Computed values

We ran r2SCAN+D3(BJ)-ATM on KRhS2 in P-3m1 and found that its unit cell volume (Z = 1) is 79.84 Å³ and its volume per atom is 19.96 Å³.
When ordered Hf0.5Zr0.25Ti0.25Se2 in P-42m is calculated with SevenNet-l3i5 (machine-learned potential), the unit cell volume is 284.6 Å³, the number of atoms in the cell is 12 and the volume per atom is 23.71 Å³.
We ran PET-OMat-S (machine-learned potential) on MgCd5Se2Te4 in P3m1 and found that its unit cell volume (12 atoms) is 406.0 Å³.
We ran LDA on Na2TlCl5 in I4mm and found that its unit cell volume is 522.3 Å³ and its number of formula units Z is 2.
We ran r2SCAN on Zr3TaC4 in Pm-3m and found that its unit cell volume (Z = 1) is 99.89 Å³.
When Ta2Ni4AlGe5 in I4/mmm is calculated with HSE06, the unit cell volume is 328.3 Å³, the number of atoms in the cell is 24 and the volume per atom is 13.68 Å³.
We ran PET-OMAD-S (machine-learned potential) on rock-salt NaCl in Fm-3m and found that its unit cell volume is 176.6 Å³ and its number of formula units Z is 4.
When ZrWSn2Se4S4 in P-1 is calculated with PBEsol, the unit cell volume (12 atoms) is 288.4 Å³.
We ran r2SCAN on HfNb2In in Imm2 and found that its unit cell volume is 157.9 Å³, its number of formula units Z is 2 and its volume per atom is 19.74 Å³.
When V3O5 in P2/c is calculated with r2SCAN+U, the unit cell volume (Z = 4) is 329.6 Å³.
When Heusler Co2FeSn in Fm-3m is calculated with HSE06, the unit cell volume is 214.4 Å³ and the number of atoms in the cell is 16.
We ran r2SCAN on Sc3HfZr4N8 in R-3m and found that its unit cell volume (hexagonal axes, 48 atoms) is 563.0 Å³.
We ran PBEsol on Pb2SeTe in P2/m and found that its unit cell volume is 370.5 Å³ and its number of formula units Z is 3.
We ran r2SCAN on HfCoGe in P-62m and found that its unit cell volume (Z = 3) is 136.5 Å³.
We ran PET-OMat-S (machine-learned potential) on FeIr4Ge3 in P4/mmm and found that its unit cell volume (Z = 1) is 116.3 Å³.
We ran r2SCAN on MgBe6C2N2 in R3m and found that its unit cell volume (hexagonal axes) is 248.5 Å³ and its number of atoms in the cell is 33.